Simulation summary

Calculations on 1T-hafnium ditelluride (space group P-3m1, #164) with revPBE (remark: it relaxed far from the starting structure) yield a ΔHf of -0.86 eV per atom.
Calculations on the point defect Nd_{Ca} in SrCa2P2 (space group P-3m1, #164) (growth conditions most conducive to defect formation) with r2SCAN+rVV10 with HSE06 band edges (remark: further charges may be stable) yield a defect formation energy at the valence band maximum (q = +1) of -1.13 eV and a defect formation energy at the valence band maximum (q = -1) of 3.59 eV.
Calculations on V4InZnC2 (space group P-6m2, #187) with HSE03 yield a computed energy gap of 0.00 eV.
With r2SCAN+rVV10 shifted to the HSE06 gap, we obtain for AsO2 (arsenic dioxide) (space group Pnma, #62) an index of refraction along a at a wavelength of 589 nm of 1.90, an index of refraction for b-polarized light (589 nm) of 1.91 and an index of refraction along c at a wavelength of 589 nm of 1.89.
Calculations on dolomite-type MnSn(BO3)2 (T = 300 K) with r2SCAN+U yield a Λ_median of heat-carrying phonons of 50 nm, a median speed of heat-carrying phonons of 3.6 km s⁻¹ and a median relaxation time of heat-carrying phonons of 11 ps.
Calculations on ScAlPAs (space group I41md) with MS2 (remark: doubtful: it includes the strain energy of another functional's geometry) yield a ΔHf of -0.84 eV per atom.
With r2SCAN with spin–orbit coupling, we obtain for MnAuZn2 (space group Fm-3m) a Mn orbital moment for magnetization along the a axis of 0.021 Bohr magnetons and an Au orbital moment for magnetization along the a axis of 0.022 Bohr magnetons.
Calculations on the point defect Te_{Sb} in K3Au3Sb2 (space group R-3m, #166) (growth conditions most conducive to defect formation) with r2SCAN+rVV10 with HSE06 band edges yield a defect formation energy at the valence band maximum (q = +1) of -0.24 eV, a defect formation energy at the valence band maximum (q = 0) of 1.14 eV and a defect formation energy at the valence band maximum (q = -1) of 2.64 eV.
With HSE06 with spin–orbit coupling, we obtain for electrons in CuMg2GaSe4 (space group I-42m, #121) a maximum power factor divided by relaxation time at 600 K with a Seebeck coefficient magnitude of at least 100 μV/K of 4.5 ×10¹⁰ W/(m K² s) and a maximum power factor divided by relaxation time at 900 K with a Seebeck coefficient magnitude of at least 100 μV/K of 9.1 ×10¹⁰ W/(m K² s).
With r²SCAN, we obtain for ZrPtSi3 (space group P2/m, #10) a mean imaginary part of the interband dielectric function from 800 to 2500 nm of 39.
With r²SCAN, we obtain for HgCd4Se2Te3 (space group R3m) a hole conductivity effective mass (directional harmonic mean) of 0.146 m₀.
With r²SCAN, we obtain for ordered ScMg1.5Zn0.5Au (space group P-4m2, #115) a shear elastic modulus of 38.4 GPa, a Young's modulus E of 99.4 GPa, a Poisson's ratio ν of 0.29, a density of 6.95 g/cm³, a modulus of hydrostatic compression of 80.3 GPa and an elastic anisotropy (universal index) of 2.3.
Calculations on Zn2InBi2 (space group I4/mmm) with r2SCAN+rVV10 yield a cell volume per atom of 25.9 Å^3/atom.
Calculations on the (010) facet of BaPd2Bi2 (space group P21/m, #11) (outermost layer BaPd2Bi2, subsurface BaPd2Bi2) with r2SCAN+rVV10 yield a direction-averaged surface stress (tensile positive) of 1.6 N/m.
With HSE, we obtain for BaCu2SiSeS3 (space group P1, #1) a computed direct gap Eg^dir of 2.77 eV and a computed band gap in the presence of spin-orbit coupling of 2.77 eV.
With r²SCAN, we obtain for Sc2AuAl3 (space group R-3m) a Sc 3d PDOS per atom integrated over occupied states of 1.9, a band center ε_3d − EF of occupied Sc states of -1.50 eV, an Au 5d PDOS per atom integrated over occupied states of 9.5, a band center ε_5d − EF of occupied Au states of -5.89 eV, an Al 3p PDOS per atom integrated over occupied states of 2.5 and a band center ε_3p − EF of occupied Al states of -3.43 eV.